| crystal | symmetry | case | method | remark | result |
|---|---|---|---|---|---|
| CoPdSi | P-62m, No. 189 | - | r2SCAN | the magnetic order is undecided | magnetic moment 0.00 μB per atom |
| AsGeIr | P21/c, No. 14 | - | r2SCAN | - | ρλ product along the least favorable axis 815 ×10⁻¹⁶ Ω m² |
| Ba2In2Mg2Sr | R-3m, No. 166 | - | r2SCAN | - | EFG Vzz (Ba) 3.52 ×10²¹ V/m²; electric field gradient asymmetry η at the barium nucleus 0.00; Ba quadrupolar coupling magnitude 20.1 MHz; highest Ba NQR frequency 10.0 MHz; EFG Vzz (Sr) 1.36 ×10²¹ V/m²; electric field gradient asymmetry η at the strontium nucleus 0.00 |
| BiPd2Sr | R-3m, No. 166 | P_Bi defect, 1 in 8 | HSE06 | - | substitution energy 0.21 eV |
| B3NbW | Cmcm, No. 63 | - | r2SCAN | - | ε′(633 nm) -15; dielectric loss factor ε″ at 633 nm wavelength 25 |
| cassiterite (stannic oxide) | - | Ga_Sn-H_i | HSE06 | - | binding energy of the complex (p-type limit, EF = Ev, energy cost of separating the pair) 0.02 eV; binding energy of the complex (EF = Ev + Eg/2, energy cost of separating the pair) 0.80 eV; binding energy of the complex (n-type limit, EF = Ec, energy cost of separating the pair) 0.80 eV; binding energy of the complex (neutral pair from neutral constituents, energy cost of separating the pair) 2.95 eV |
| Cr2Si2Y | I4/mmm, No. 139 | - | r²SCAN + SOC | - | magnetocrystalline anisotropy K 0.14 MJ/m³; MAE 0.037 meV per magnetic atom |
| skutterudite P12Ru4Y | - | - | r2SCAN | - | highest phonon energy ħω_max 60 meV |